rev-vdW-DF2 run on AsSbSeTe2 (Cm) finished: cell volume = 590.6 Å³, number of formula units Z = 4
DFT (PBEsol) run on TiNbN2 (P4/mmm) finished: cell volume = 39.83 Å³, number of atoms in the cell = 4, volume per atom = 9.957 Å³
r2SCAN meta-GGA run on monoclinic MgCd2Zn3Te6 (Cm, No. 8) finished: cell volume (Z = 2) = 757.8 Å³
PBEsol+D3(BJ) run on soda niter (NaNO3) finished: cell volume (hexagonal axes) = 359.4 Å³, number of atoms in the cell = 30
r2SCAN+U run on monoclinic FeSbO4 (Cm, No. 8) finished: cell volume = 400.3 Å³, number of atoms in the cell = 36
PET-OMat-S (machine-learned potential) run on tetragonal VSnS4 (I-4, No. 82) finished: cell volume = 340.5 Å³, number of atoms in the cell = 12, volume per atom = 28.37 Å³
r2SCAN meta-GGA run on monoclinic CoPt2NiGe4 (Pm, No. 6) finished: cell volume = 117.7 Å³, number of atoms in the cell = 8
r2SCAN meta-GGA run on LuZnF5 (C2/c) finished: cell volume (28 atoms) = 396.2 Å³